With r2SCAN+D3(BJ), we obtain for a Sb substitutional on Sn (next to 3 S and 3 Se) in NbSn4S8Se2 (P-3m1) (1 in 16) a substitution energy of 1.1 eV. With r2SCAN+D3(BJ)-ATM, we obtain for Si substituting for B in BaScB2O6 (R-3) (1 in 8) a substitution energy of -1.6 eV. With DFT-HSE06, we obtain for a Cr substitutional on Fe in FeZrBr6 (C2/m) (1 in 4) (remark: doubtful: it includes the strain energy of another functional's geometry) a substitution energy of 0.4 eV. With r2SCAN+rVV10, we obtain for a Na substitutional on Cd in Pb3CdS2Te2 (Pm) (1 in 4) (remark: doubtful) a substitution energy of -1.0 eV.